Simulation summary

ZrSe₃ (space group P2₁/m), +3% biaxial strain in the (001) plane; LAK; computed lowest direct bandgap: 1.325 eV
Ca(HF₂)₂ (space group Fddd); r2SCAN; C11: 131 GPa; C12: 71.4 GPa; C13: 32.9 GPa; C22: 101 GPa; C23: 43.7 GPa; C33: 65.6 GPa